DFT results

Ta3Y/a-ZrO2 / r²SCAN (remark: a learned potential made the glass; this method failed a lab check: effective work function on HfO₂) / effective work function 3.60 eV
rhombohedral ordered In0.75Ga0.25Se [R3m] / r²SCAN+D3(BJ)-ATM / hole mass (harmonic mean over directions) 0.246 m_e
orthorhombic ErRhGa [Pnma] / r²SCAN / plasma frequency 3.87 eV / rms Fermi velocity 4.39 ×10⁵ m/s / resistivity times mean free path 15.5 ×10⁻¹⁶ Ω m² / lowest plasma frequency 2.15 eV / highest plasma frequency 5.08 eV / resistivity times mean free path along best axis 9.42 ×10⁻¹⁶ Ω m²
In12Ga4Ir2O15 [Pnn2], O vacancy, site 4c at 0.2 0.56 0.23 / r²SCAN with HSE06 band edges (remark: By its imaginary polar vibration the perfect crystal would distort at 0 K, and these numbers are for the undistorted form) / zero phonon line (hole capture at charge 0) 1.35 eV / relaxation energy (hole capture at charge 0) 0.87 eV / mean phonon energy (hole capture at charge 0) 32 meV / lower bound on the Huang Rhys factor (hole capture at charge 0) 26.7 / classical barrier to nonradiative capture (hole capture at charge 0) 0.07 eV
cubic BaCaZnMg [F-43m] / PET-OMat-S (machine-learned potential) / volume 32.6 Å³ per atom
orthorhombic Pt5Si3 [Fmmm], start: r²SCAN / G₀W₀@r²SCAN / lifetime of electrons at 2 eV by G0W0 13.1 fs / inelastic mean free path of electrons at 2 eV by G0W0 9.4 nm / lifetime of holes at 2 eV by G0W0 13.1 fs / inelastic mean free path of holes at 2 eV by G0W0 5.1 nm / inelastic mean free path of electrons at 5 eV by G0W0 1.6 nm
triclinic Sc11Nb3O24 [P1] / r²SCAN / distance to the next valence band 0.03 eV
orthorhombic BaNiF5 [P2_12_12_1] / HSE06 / sizes of the largest moments within atomic spheres (Ni) 0.87 μB
hexagonal Tc3N [P6_3/mmc] / r²SCAN / bulk modulus 353 GPa
cubic Ti6Ir7Ga16 [Fm-3m] / r²SCAN / plasma frequency 2.27 eV / rms Fermi velocity 2.78 ×10⁵ m/s / resistivity times mean free path 28.6 ×10⁻¹⁶ Ω m²
trigonal LiTlMnBr6 [P312] / HSE06 / sizes of the largest moments within atomic spheres (Mn) 4.53 μB
cubic Cs2KGdI6 [Fm-3m] / r²SCAN+rVV10 / electron density of states mass 24 m_e / effective density of conduction states at 300 K 2.9e+21 per cm³ / distance to the next conduction band of its spin 0.04 eV / distance to the conduction bottom of the other spin 0.71 eV / hole mass 1.6 m_e / hole density of states mass 5.7 m_e
cubic TaIr3(110)/cubic Pr2O3(110) stack / r²SCAN+rVV10 (remark: this method failed a lab check: work of separation) / work of separation 2.78 J/m²
MgMn2N2 [P42/nmc] / r²SCAN / largest atomic moment 3.27 μB / magnetisation 0.00 T / lead of parallel spins over the best other order -731 meV per magnetic atom
cubic HfRhIrZn [F-43m] / r²SCAN / elastic constant (C11) 302 GPa / elastic constant (C12) 172 GPa / elastic constant (C44) 111 GPa
cubic In3GeO6 [Ia-3], (1 1 0) face / r²SCAN (remark: perhaps lowered by a distortion) / surface energy 0.39 J/m²
monoclinic NbO2 [P2_1/c], V_O, reduced coordinates (0.12, 0.73, 0.4), position 4e / r²SCAN with HSE06 band edges (remark: further charges may be stable) / zero phonon line (hole capture at charge 0) 0.61 eV / relaxation energy (hole capture at charge 0) 0.24 eV / classical barrier to nonradiative capture (hole capture at charge 0) 0.14 eV / emission peak if radiative (hole capture at charge 0) 0.36 eV
CdGeO3 perovskite [Pnma], at 300 K / r²SCAN / frequency below which heat is carried in 100 nm grains (50%) 85 cm-1 / frequency below which heat is carried in 100 nm grains (90%) 304 cm-1
La2AgP2O [C2/m], (40-3) surface, ending in P over O / r²SCAN / outer atoms move out from slab middle (P) -0.15 Å
orthorhombic ordered Mg0.75Hg0.25O [Pmm2] / PBEsol / bulk modulus 123 GPa
hexagonal LaNiBi [P6_3/mmc], Sb_Bi, 1 out of 12 / HSEsol / density of states within about 0.4 eV of the Fermi level 0.335 states/eV per atom
CrGeTe3 [Cmc21] / r²SCAN+rVV10 / sizes of spin moments (with spin-orbit coupling, Cr) 3.10 μB / sizes of spin moments (with spin-orbit coupling, Te) 0.10 μB
I4/mmm TiAl3(112) on Cmcm CaPtO3(110), fit 2 / r²SCAN+rVV10 (remark: this method failed a lab check: work of separation) / work of separation 4.17 J/m²
trigonal BaMnPoO6 [P312] / r²SCAN / mean Bader charge (Ba) 1.71 e / mean Bader charge (Mn) 1.99 e / mean Bader charge (Po) 2.95 e / mean Bader charge (O) -1.11 e